L12 FeNi₃ (Pm-3m); PBEsol; volume of the conventional unit cell (4 atoms): 42.38 Å³
hexagonal C₃Te₂Zr₄ (P6₃/mmc); r²SCAN; cell volume V: 333.2 Å³; number of atoms in the cell: 18; volume per atom: 18.51 Å³
Rb2Pd3S4 (Fddd); rev-vdW-DF2; unit cell volume: 1771 Å³; number of formula units Z: 8
orthorhombic AgHgIS (P2₁2₁2₁); HSE06; unit cell volume: 500.0 Å³; number of atoms in the cell: 16; volume per atom: 31.25 Å³
orthorhombic AsGaIn₂P₂ (Imm2); PET-OMAD-S+D3(BJ) (machine-learned potential); conventional cell volume (12 atoms): 284.5 Å³; volume per atom: 23.71 Å³
HfZrTi2Si4 (Pmmm); PBEsol; unit cell volume: 126.1 Å³; number of formula units Z: 1; volume per atom: 15.76 Å³
trigonal Br₈Cd₂Cs₃K (P-3m1); r2SCAN+rVV10; conventional cell volume: 562.2 Å³; number of atoms in the cell: 14
tetragonal CdTe₂Zn (P-4m2); PBE+D3(BJ); unit-cell volume: 125.2 Å³; number of formula units Z: 1
LaScAu2O6 (P2/m); PBEsol; unit cell volume: 142.4 Å³; number of atoms in the cell: 10
tetragonal Ag₂Au₄Y (I4/mmm); r2SCAN+SOC; volume of the conventional unit cell: 268.8 Å³; number of formula units Z: 2
hexagonal Ca₄Nb₂O₉ (P6₃/m); SevenNet-l3i5 (machine-learned potential); volume of the conventional unit cell: 431.5 Å³; number of formula units Z: 2; volume per atom: 14.38 Å³
rhombohedral GeSeSn₄Te₄ (R3m); r2SCAN+rVV10; unit-cell volume (hexagonal axes, 30 atoms): 899.7 Å³
tetragonal HfO₆Sn₄ (P-42₁c); r²SCAN; cell volume V (Z = 4): 957.0 Å³
lonsdaleite germanium; r²SCAN; volume of the conventional unit cell (4 atoms): 91.21 Å³
tetragonal CSi₅Y₈ (I-4); r2SCAN+SOC; unit-cell volume (Z = 2): 652.7 Å³
L12 Fe₃Ni; MEAM (force field); cell volume V (Z = 1): 46.97 Å³; volume per atom: 11.74 Å³